amorphous Si51La30Zr19 oxynitride with 35% N
functional: r2SCAN+rVV10
remark: a learned potential made the glass
glass-limit thermal conductivity at 300 K from Cahill's formula: 0.98 W/(m K)
high-T Cahill-Watson-Pohl minimum thermal conductivity: 1.1 W/(m K)
longitudinal acoustic velocity: 5.66 km s⁻¹
transverse sound speed c_T: 2.91 km s⁻¹

amorphous Bi53Pb33Ta14 oxide
functional: r2SCAN+rVV10
remark: a learned potential made the glass
glass-limit thermal conductivity at 300 K from Cahill's formula: 0.40 W/(m K)
high-T Cahill-Watson-Pohl minimum thermal conductivity: 0.41 W/(m K)
longitudinal acoustic velocity: 2.48 km s⁻¹
transverse sound speed c_T: 1.34 km s⁻¹

non-crystalline Hf0.52Sc0.48OxNy (N/(N+O) = 0.5)
functional: r2SCAN+rVV10
remark: a learned potential made the glass
glass-limit thermal conductivity at 300 K from Cahill's formula: 1.0 W/(m K)
high-T Cahill-Watson-Pohl minimum thermal conductivity: 1.1 W/(m K)
longitudinal acoustic velocity: 5.49 km s⁻¹
transverse sound speed c_T: 2.84 km s⁻¹

non-crystalline Al0.6La0.4OxNy (N/(N+O) = 0.44)
functional: r2SCAN+rVV10
remark: a learned potential made the glass
glass-limit thermal conductivity at 300 K from Cahill's formula: 0.97 W/(m K)
high-T Cahill-Watson-Pohl minimum thermal conductivity: 1.1 W/(m K)
longitudinal acoustic velocity: 5.72 km s⁻¹
transverse sound speed c_T: 2.98 km s⁻¹

non-crystalline HfO2-Sc2O3-ZrO2-SiO2 (16.4 mol% ZrO2, 9.8 mol% SiO2 and 9.3 mol% Sc2O3, balance HfO2)
functional: r2SCAN+rVV10
remark: a learned potential made the glass
glass-limit thermal conductivity at 300 K from Cahill's formula: 0.97 W/(m K)
high-T Cahill-Watson-Pohl minimum thermal conductivity: 1.1 W/(m K)
longitudinal acoustic velocity: 5.20 km s⁻¹
transverse sound speed c_T: 2.67 km s⁻¹

non-crystalline B0.69H0.21N0.1 (1.824 g/cc)
functional: r2SCAN+rVV10
remark: a learned potential made the glass; the alloy has partly unmixed
glass-limit thermal conductivity at 300 K from Cahill's formula: 1.8 W/(m K)
high-T Cahill-Watson-Pohl minimum thermal conductivity: 3.0 W/(m K)
longitudinal acoustic velocity: 9.89 km s⁻¹
transverse sound speed c_T: 6.13 km s⁻¹

non-crystalline Ge46Se49Te5
functional: r2SCAN+rVV10
remark: a learned potential made the glass; its conductivities tend to be high
glass-limit thermal conductivity at 300 K from Cahill's formula: 0.34 W/(m K)
high-T Cahill-Watson-Pohl minimum thermal conductivity: 0.35 W/(m K)
longitudinal acoustic velocity: 2.70 km s⁻¹
transverse sound speed c_T: 1.49 km s⁻¹

non-crystalline Si0.64C0.26N0.1 (2.417 g/cc)
functional: r2SCAN+rVV10
remark: a learned potential made the glass
glass-limit thermal conductivity at 300 K from Cahill's formula: 1.3 W/(m K)
high-T Cahill-Watson-Pohl minimum thermal conductivity: 1.7 W/(m K)
longitudinal acoustic velocity: 8.24 km s⁻¹
transverse sound speed c_T: 5.17 km s⁻¹

non-crystalline Si0.35N0.33H0.21C0.11 (2.658 g/cc)
functional: r2SCAN+rVV10
remark: a learned potential made the glass
glass-limit thermal conductivity at 300 K from Cahill's formula: 1.6 W/(m K)
high-T Cahill-Watson-Pohl minimum thermal conductivity: 2.5 W/(m K)
longitudinal acoustic velocity: 9.46 km s⁻¹
transverse sound speed c_T: 5.61 km s⁻¹

non-crystalline Si0.76Sr0.24O1.76
functional: r2SCAN+rVV10
remark: a learned potential made the glass
glass-limit thermal conductivity at 300 K from Cahill's formula: 0.90 W/(m K)
high-T Cahill-Watson-Pohl minimum thermal conductivity: 1.0 W/(m K)
longitudinal acoustic velocity: 4.96 km s⁻¹
transverse sound speed c_T: 2.88 km s⁻¹

amorphous Al34Ba30La28Si8 oxide
functional: r2SCAN+rVV10
remark: a learned potential made the glass
glass-limit thermal conductivity at 300 K from Cahill's formula: 0.72 W/(m K)
high-T Cahill-Watson-Pohl minimum thermal conductivity: 0.77 W/(m K)
longitudinal acoustic velocity: 4.49 km s⁻¹
transverse sound speed c_T: 2.23 km s⁻¹

non-crystalline As41Ge24Se8Te27
functional: r2SCAN+rVV10
remark: a learned potential made the glass; its conductivities tend to be high
glass-limit thermal conductivity at 300 K from Cahill's formula: 0.31 W/(m K)
high-T Cahill-Watson-Pohl minimum thermal conductivity: 0.32 W/(m K)
longitudinal acoustic velocity: 2.58 km s⁻¹
transverse sound speed c_T: 1.43 km s⁻¹

non-crystalline Si0.84Mg0.16OxNy (N/(N+O) = 0.3)
functional: r2SCAN+rVV10
remark: a learned potential made the glass
glass-limit thermal conductivity at 300 K from Cahill's formula: 1.3 W/(m K)
high-T Cahill-Watson-Pohl minimum thermal conductivity: 1.7 W/(m K)
longitudinal acoustic velocity: 7.46 km s⁻¹
transverse sound speed c_T: 4.31 km s⁻¹

non-crystalline Se59Si41
functional: r2SCAN+rVV10
remark: a learned potential made the glass; its conductivities tend to be high
glass-limit thermal conductivity at 300 K from Cahill's formula: 0.33 W/(m K)
high-T Cahill-Watson-Pohl minimum thermal conductivity: 0.33 W/(m K)
longitudinal acoustic velocity: 2.73 km s⁻¹
transverse sound speed c_T: 1.51 km s⁻¹

amorphous Nb69Ti31 oxide
functional: r2SCAN+rVV10
remark: a learned potential made the glass
glass-limit thermal conductivity at 300 K from Cahill's formula: 0.90 W/(m K)
high-T Cahill-Watson-Pohl minimum thermal conductivity: 1.0 W/(m K)
longitudinal acoustic velocity: 4.88 km s⁻¹
transverse sound speed c_T: 2.72 km s⁻¹

non-crystalline Ge30P10Se17Te43
functional: r2SCAN+rVV10
remark: a learned potential made the glass; its conductivities tend to be high
glass-limit thermal conductivity at 300 K from Cahill's formula: 0.28 W/(m K)
high-T Cahill-Watson-Pohl minimum thermal conductivity: 0.29 W/(m K)
longitudinal acoustic velocity: 2.43 km s⁻¹
transverse sound speed c_T: 1.35 km s⁻¹